First-principles data

r2SCAN meta-GGA run on orthorhombic Ba2RhPdIn4 (space group Amm2) finished: nearest-neighbour Rh–In distance = 2.78 angstrom, nearest-neighbour Pd–In distance = 2.80 angstrom, nearest-neighbour Ba–Rh distance = 3.04 angstrom, nearest-neighbour Ba–Pd distance = 3.13 angstrom
r2SCAN+rVV10 run on C10H10N2O3 (space group P-1) finished: elastic modulus c45 = 1.8 GPa, elastic modulus c46 = 0.9 GPa, elastic modulus c56 = 2.1 GPa
r2SCAN meta-GGA run on orthorhombic V11Rh (space group Immm) finished: ρ × λ (worst axis) = 8.03 ×10⁻¹⁶ Ω m²
PET-OMat-S (machine-learned potential) run on hexagonal molybdenum phosphide, (11-20) biaxial strain, ε = -1.5% finished: minimum optical phonon frequency ω_min at the Γ point (imaginary modes negative) = 390.2 cm⁻¹
r2SCAN+rVV10 run on Cs2CdHfS4 (space group Fddd) finished: principal EFG component Vzz at the Hf site = 3.83 ×10²¹ V/m², η of the EFG at Hf = 0.80, Hf quadrupolar coupling magnitude = 312 MHz, max. NQR freq. (Hf) = 62.2 MHz, principal EFG component Vzz at the S site = 7.01 ×10²¹ V/m², η of the EFG at S = 0.18
HISS run on Mg2ZnSeTe2 (space group I-4m2) finished: calculated min. direct gap = 2.814 eV, hole effective mass (harmonic mean over directions) = 0.412 m_0
MS-PBEl run on rhombohedral La2ScInO6 (space group R-3) finished: calculated Eg = 4.7 eV
r2SCAN+U run on monoclinic Fe3B7O14 (space group Cc) finished: u_rms(Fe) along a at 298 K = 0.067 angstrom, rms vibrational amplitude of Fe in the b direction at 298 K = 0.066 angstrom, r.m.s. amplitude of thermal vibration of Fe along the c-axis at T = 298 K = 0.071 angstrom, u_rms(B) along a at 298 K = 0.059 angstrom, rms vibrational amplitude of B in the b direction at 298 K = 0.059 angstrom, r.m.s. amplitude of thermal vibration of B along the c-axis at T = 298 K = 0.063 angstrom
GW (G₀W₀@HSE06) run on orthorhombic strontium titanate (SrTiO3) (space group Imma) finished: median optical transition energy E_med = 8.140 eV
r2SCAN meta-GGA run on monoclinic Mg3Pt4Al7 (space group C2/m) finished: absorption cross section per unit volume of a small sphere in water from 400 to 700 nm = 17 μm²/μm³, absorption cross section per unit volume of a small sphere in water from 700 to 1350 nm = 3.2 μm²/μm³
r2SCAN meta-GGA run on tetragonal Ca2MgAu4Al3 (space group P-4m2) finished: reflectance at a wavelength of 450 nm = 72 %, reflectance at a wavelength of 550 nm = 73 %, reflectance at a wavelength of 633 nm = 74 %, reflectance at a wavelength of 650 nm = 74 %
r2SCAN meta-GGA run on La6Zn5Sb (space group Cmmm) finished: N(EF) = 0.84 per eV per atom
r2SCAN meta-GGA run on monoclinic La2Ru2Zn3 (space group C2/m) finished: electron-phonon coupling parameter λep = 0.71, Σλ_ν/λ for the three lowest phonon branches (ν = 1–3) = 41 %, superconducting critical temperature Tc = 2.6 K, Tc (anisotropic) = 3.2 K, McMillan Tc = 2.8 K, Allen–Dynes Tc = 2.9 K
PBEsol+DMFT run on tetragonal MnFeRh4Al2 (space group P4/mmm) finished: maximum PM-phase persistent d-shell moment = 3.931 Bohr magnetons, max. instantaneous d moment = 4.042 Bohr magnetons
r2SCAN meta-GGA run on SrMg4Ga4 (space group P42/nmc) finished: 4s orbital population per Ga atom (occupied states) = 1.5, mean energy of the filled gallium 4s states measured from the Fermi level = -6.28 eV, 4p orbital population per Ga atom (occupied states) = 3.1, mean energy of the filled gallium 4p states measured from the Fermi level = -2.28 eV
r2SCAN meta-GGA run on orthorhombic CeTcH4 (space group Ama2) finished: volume per atom = 10 A^3/atom
r2SCAN meta-GGA run on a-Ta–Ti–Si (40 at.% Ta, 36 at.% Ti and 24 at.% Si) (remark: a learned potential made the glass; not converged) finished: Seebeck coefficient at room temperature = -0.9 uV/K
r2SCAN+rVV10 run on trigonal SrMg5Bi4 (space group P-3m1), at 300 kelvin finished: single-grain lattice thermal conductivity κl (a axis, 100 nm grain) = 1.1 W m⁻¹ K⁻¹, κL along b in a single 100 nm grain = 1.1 W m⁻¹ K⁻¹, lattice thermal conductivity κL of an individual 100 nm crystallite along the c axis = 0.85 W m⁻¹ K⁻¹
r2SCAN meta-GGA run on Th3Tl5 (space group Cmcm) finished: volume per atom = 28 A^3/atom
PET-MAD-S 1.6 (machine-learned potential) run on hexagonal Zr3CuAl3Sn2 (space group P-62m) finished: K0 = 105 GPa
SevenNet-l3i5+D3(BJ) (machine-learned potential) run on tetragonal ScBiO2I2 (space group P4mm) finished: volume per atom = 23 A^3/atom
HISS run on orthorhombic In3N2P(100) slab (space group Imm2), 5.6 Å slab finished: calculated min. direct gap = 1.975 eV
HSE06 hybrid DFT run on non-crystalline AlN (atomic ratio Al:N = 50:50) (remark: a learned potential made the glass) finished: calculated band gap including tail states = 3.52 eV
OFR2 run on orthorhombic ZrPtSi (space group Pnma) (remark: doubtful: it includes the strain energy of another functional's geometry) finished: formation energy per atom = -1.2 eV/atom